First-principles data

With r²SCAN+rVV10, we obtain for zinc blende PdC a unit cell volume of 101.8 Å³ and a number of atoms in the cell of 8.
With DFT (r2SCAN), we obtain for GaLaTe₂ in Pmn2₁ a unit-cell volume of 238.9 Å³, a number of atoms in the cell of 8 and a volume per atom of 29.86 Å³.
Calculations on TaNbO5 in Cm with MACE-MPA-0+D3(BJ) (machine-learned potential) yield a volume of the conventional unit cell (Z = 2) of 242.6 Å³.
With DFT (r2SCAN), we obtain for SrZn2Al2 in P4/mmm a volume of the unit cell of 101.9 Å³ and a number of atoms in the cell of 5.
With DFT (r2SCAN), we obtain for Ag₄Y₃Si₄ in Immm a cell volume (Z = 2) of 423.1 Å³.
Calculations on Co₈AsP₇O₂₈ in P1 with r²SCAN+U yield a unit cell volume (44 atoms) of 493.2 Å³.
Calculations on Co3PdTe4 in P2/m with MACE-MPA-0 (machine-learned potential) yield a cell volume of 151.8 Å³ and a number of formula units Z of 1.
Calculations on NbP2O7 in P21 with DFT (r2SCAN) yield a unit cell volume of 282.2 Å³ and a number of atoms in the cell of 20.
Calculations on LiCs₂SbI₆ in Amm2 with DFT (PBE) yield a cell volume V (Z = 2) of 938.5 Å³ and a volume per atom of 46.92 Å³.
Calculations on Mo₂Lu₂C₃ in C2/m with DFT (r2SCAN) yield a unit cell volume (Z = 2) of 196.3 Å³ and a volume per atom of 14.02 Å³.
Calculations on In2AlPAs2 in Cm with DFT (PBE) yield a cell volume of 318.5 Å³ and a number of atoms in the cell of 12.
Calculations on Nb2Si in I4/mcm with DFT (r2SCAN) yield a cell volume (Z = 4) of 195.6 Å³.
Calculations on ordered Sc₂BiAs₀.₅P₀.₅ in P2/m with DFT (r2SCAN) yield a volume of the conventional unit cell of 184.7 Å³ and a number of atoms in the cell of 8.
With DFT (PBEsol), we obtain for CsNO₂ in Cm a unit cell volume of 190.7 Å³ and a number of atoms in the cell of 8.
Calculations on In₂Mg₂S₅ in P3̄m1 with r²SCAN+rVV10 yield a unit cell volume (9 atoms) of 200.2 Å³.
With DFT (LDA), we obtain for Sn₂CuNi₃ in P6̄m2 a unit cell volume of 80.19 Å³ and a number of formula units Z of 1.
Calculations on Hf₅ZrN₆ in C2/m with PET-MAD-S 1.6 (machine-learned potential) yield a volume of the conventional unit cell of 281.2 Å³, a number of formula units Z of 2 and a volume per atom of 11.72 Å³.
With DFT (r2SCAN), we obtain for AgAcPo₂ in P2₁/c a cell volume of 553.8 Å³ and a number of formula units Z of 4.
Calculations on Zn₄TeO₇ in F4̄3m with PET-MAD-S 1.6 (machine-learned potential) yield a conventional cell volume (Z = 4) of 630.2 Å³.
With DFT (PBEsol), we obtain for AmOBr in P4/nmm a conventional cell volume (6 atoms) of 121.4 Å³.
With HISS+SOC, we obtain for SnAg in Cmcm (remark: doubtful: it relaxed to a cell whose proportions differ from the given one's by over 8%) a cell volume (8 atoms) of 176.1 Å³.
Calculations on Nb₂MoSe₃Te₃ in P3m1 with rev-vdW-DF2 yield a conventional cell volume (9 atoms) of 213.2 Å³ and a volume per atom of 23.69 Å³.
Calculations on PaCsAs₂ in R3̄m with r²SCAN+rVV10 yield a unit cell volume (hexagonal axes) of 393.1 Å³ and a number of formula units Z of 3.
With r²SCAN+rVV10, we obtain for Sc₅Sb₄Te in I4/m a volume of the unit cell of 502.6 Å³, a number of atoms in the cell of 20 and a volume per atom of 25.13 Å³.